{"compound": "trigonal AgPd", "space_group": "P3m1, #156", "method": "vdW-DF3-opt2", "volume of the unit cell (4 atoms) [Å³]": 63.86, "volume per atom [Å³]": 15.96}
{"compound": "rhombohedral Hf2ZrN2", "space_group": "R-3m, #166", "method": "r²SCAN", "volume of the unit cell (hexagonal axes, 15 atoms) [Å³]": 211.1}